Q: What does r2SCAN give for La6Ir3O (Cmc2_1)?
A: The states at the Fermi level is 0.67 per eV per atom.

Q: What does r2SCAN give for CaAu5Ge2 (Immm)?
A: The states at the Fermi level is 0.29 per eV per atom.

Q: What does r2SCAN give for Ta2WCu (P4/mmm)?
A: The states at the Fermi level is 0.93 per eV per atom.

Task: estimate the r2SCAN result for HoCuAl (P-62m).
Answer: states at the Fermi level 0.59 per eV per atom

Q: What does r2SCAN give for LaMgCu2Ga2 (P-3m1)?
A: The states at the Fermi level is 0.55 per eV per atom.

Q: What does r2SCAN give for Y2Al2Ge2C (I4/mmm)?
A: The states at the Fermi level is 0.11 per eV per atom.

Q: What does r2SCAN give for VCrSi4 (P2)?
A: The states at the Fermi level is 0.28 per eV per atom.

Task: estimate the r2SCAN result for SrMgAgZn (R3m).
Answer: states at the Fermi level 0.52 per eV per atom

Task: estimate the r2SCAN+rVV10 result for In2BiSb (P-4m2).
Answer: states at the Fermi level 0.005 per eV per atom

Q: What does r2SCAN+rVV10 give for InSn3Se6 (P21/m)?
A: The states at the Fermi level is 0.11 per eV per atom.

Q: What does r2SCAN+rVV10 give for Ta7S12 (C2/m)?
A: The states at the Fermi level is 0.39 per eV per atom.

Q: What does r2SCAN give for La2PdGe (Amm2)?
A: The states at the Fermi level is 0.33 per eV per atom.